Computed values

1. FrGdCuS3 (space group Cmcm): r2SCAN+rVV10 magnetic moment at the Gd site 6.95 μB, magnetic moment at the Cu site -0.37 μB
2. UPt2Si2 (space group #139): DFT (LDA) largest single-site spin moment (m_max) 1.906 μB [observed: UPt2Si2 (P4/nmm): ordered moment 1.67 μB (for U)]
3. KSr2BiF8 (space group #139): DFT-r2SCAN shear modulus of elasticity 31 GPa, elastic modulus (E) 81 GPa
4. Ba2TmNbO6 (space group #225), point defect V_Ba, growth conditions giving the lowest defect formation energy: r2SCAN with HSE06 band edges (remark: further charges may be stable) charge-state +2 formation energy (E_F at the VB maximum) 3.19 eV, charge-state 0 formation energy (E_F at the VB maximum) 3.96 eV, charge-state -1 formation energy (E_F at the VB maximum) 4.44 eV, charge-state -2 formation energy (E_F at the VB maximum) 5.08 eV